Calculated properties

Crystal  Space group  Functional  Result
Pt4SiHf3  No. 6  PET-MAD-S 1.6 (machine-learned potential)  cell volume V 141.9 Å³; number of atoms in the cell 8
Re3CN  P63mc  r2SCAN  volume of the unit cell 223.2 Å³; number of atoms in the cell 20
CdZnBe2Se4  No. 82  r2SCAN+D4  unit cell volume 332.0 Å³; number of atoms in the cell 16
In3YLa2Se4S2  No. 2  SevenNet-l3i5 (machine-learned potential)  cell volume V 367.8 Å³; number of formula units Z 1
NbTlF6  No. 148  r2SCAN  unit cell volume (hexagonal axes, 24 atoms) 388.8 Å³
GaW4Se8  No. 216  PBE  unit cell volume 1085 Å³; number of formula units Z 4
Pd2ZrMg  No. 225  HSE06  unit cell volume (16 atoms) 276.8 Å³
SnGa2Cl8  No. 12  r2SCAN+rVV10  cell volume (Z = 2) 608.1 Å³; volume per atom 27.64 Å³
BiAgFr2Br3Cl3  No. 42  r2SCAN+D3(BJ)-ATM  volume of the unit cell (Z = 4) 1355 Å³
Al6CuGe2  No. 189  r2SCAN  cell volume 146.7 Å³; number of atoms in the cell 9
AgCuZr  No. 129  r2SCAN  cell volume V 104.0 Å³; number of formula units Z 2
YHfB4  P6/mmm  HSE06  unit-cell volume (6 atoms) 65.08 Å³
W2Nb2S5TeSe2  No. 6  r2SCAN+D3(BJ)  unit cell volume 244.8 Å³; number of formula units Z 1
Sn3N4  No. 220  PBE  unit-cell volume (28 atoms) 428.1 Å³
Cu5Li  No. 191  PET-OMAD-S (machine-learned potential)  volume of the conventional unit cell (6 atoms) 79.72 Å³
SiSe2  P-3m1  rev-vdW-DF2  volume of the conventional unit cell 65.04 Å³; number of atoms in the cell 3; volume per atom 21.68 Å³